First-principles data

1. AlGaHf₂ [P2₁/m]: r²SCAN elastic constant (C46) -17.5 GPa
2. orthorhombic OsB2 [Pmmn]: r²SCAN states at the Fermi level per eV per atom of its element (Os 5d) 0.34, states at the Fermi level per eV per atom of its element (B 2p) 0.087